{"formula": "SmBr3", "sg": "Cmcm", "xc": "r²SCAN+rVV10", "m*e (∥ layers) [m_e]": 1.1, "conduction-band density-of-states effective mass [m_e]": 1.2, "NC (300 K) [cm⁻³]": 3.4e+19, "gap to the next-higher conduction band [eV]": 0.18, "hole mass [m_e]": 0.99, "mh* (∥ layers) [m_e]": 0.76}
{"formula": "orthorhombic AlAu5Cu", "sg": "Cmcm", "xc": "r2SCAN", "volume-normalized absorption cross section of a small nanosphere in water (400–700 nm) [μm²/μm³]": 20, "volume-normalized absorption cross section of a small nanosphere in water (700–1350 nm) [μm²/μm³]": 3.5}
{"formula": "BiSbCl8", "sg": "P2", "case": "(010) surface", "xc": "r²SCAN+rVV10", "specific surface energy [J m⁻²]": 0.1}
{"formula": "tetragonal Bi3Ga4Sb", "sg": "I-42m", "xc": "r²SCAN+rVV10, with independent particles", "film extinction coefficient at 365 nm": 2.76, "thin-film refractive index (n) at λ = 365 nm": 3.99}
{"formula": "(110) cubic BRh3Tm surface", "sg": "Pm-3m", "case": "terminated by half a layer of Rh over TmRhB", "xc": "r2SCAN", "displacement of surface rhodium atoms away from the middle of the slab [Å]": -0.20}
{"formula": "trigonal Ge4Si7Sn", "sg": "P3m1", "xc": "GFN1-xTB (tight binding)", "elastic stiffness c44 [GPa]": 31.08, "Poisson's ratio νH in the Hill approximation": 0.299, "empirically estimated Vickers hardness [GPa]": 5.321, "aggregate compressional wave velocity VP [km/s]": 5.850, "transverse sound velocity vt of the polycrystalline aggregate [km/s]": 3.133, "Debye temperature from elastic wave velocities [K]": 364.4}
{"formula": "orthorhombic PSn2", "sg": "Cmcm", "xc": "r2SCAN", "Re εr at 633 nm wavelength": -24, "Im(ε) at 633 nm": 37}
{"formula": "monoclinic GeNa2Rh2S6", "sg": "C2/m", "xc": "r2SCAN", "conduction-band density-of-states effective mass [m_e]": 2.4, "NC (300 K) [cm⁻³]": 9.3e+19, "gap to the next-higher conduction band [eV]": 0.20, "hole mass [m_e]": 2.1, "valence-band density-of-states effective mass [m_e]": 3.5, "effective valence band density of states (300 K) [cm⁻³]": 1.6e+20}
{"formula": "TeSe2", "sg": "R-3m", "case": "holes", "xc": "HSE06 + spin-orbit coupling", "maximum power factor divided by relaxation time at 300 K [×10¹⁰ W/(m K² s)]": 30, "maximum power factor divided by relaxation time at 600 K [×10¹⁰ W/(m K² s)]": 60, "maximum power factor divided by relaxation time at 900 K [×10¹⁰ W/(m K² s)]": 96}
{"formula": "monoclinic Mn2ScSe6Tl3", "sg": "C2/m", "xc": "r2SCAN", "Tl 6s partial density of states at the Fermi level per eV per Tl atom": 0.090, "Tl 6p partial density of states at the Fermi level per eV per Tl atom": 0.089, "Mn 3d partial density of states at the Fermi level per eV per Mn atom": 0.44, "Sc 3d partial density of states at the Fermi level per eV per Sc atom": 0.15, "Se 4p partial density of states at the Fermi level per eV per Se atom": 0.48}
{"formula": "VWRu", "case": "(100) film, about 8 Å thick, with Ni for the outermost Ru", "xc": "LDA", "electron work function [eV]": 3.6}
{"formula": "tetragonal Co8Ge", "sg": "I4/mmm", "xc": "r2SCAN", "remark": "metallic, and in good metals electrons carry most of the heat", "B/G": 2.24, "speed of sound (longitudinal) [km/s]": 5.82, "vt [km/s]": 3.08, "mean sound velocity vm [km/s]": 3.44, "Debye temperature TD [K]": 459, "minimum lattice thermal conductivity κ_min [W/m-K]": 1.3}
{"formula": "Mg3HgO4", "sg": "Pmn21", "xc": "HSE06", "calculated direct gap Eg^dir [eV]": 2.67, "calculated band gap in the presence of spin-orbit coupling [eV]": 2.54, "calculated lowest direct bandgap including spin-orbit interaction [eV]": 2.65}
{"formula": "tetragonal La4Mg", "sg": "I4/m", "xc": "r2SCAN", "incompressibility [GPa]": 29}
{"formula": "TlScTe2", "sg": "R-3m", "xc": "r²SCAN+rVV10", "density of states at the Fermi energy including spin-orbit interaction [per eV per atom]": 0.009}
{"formula": "monoclinic Cd3MgSSeTe2", "sg": "Pm", "xc": "GLLB-SC", "conduction-band effective mass [m_e]": 0.14}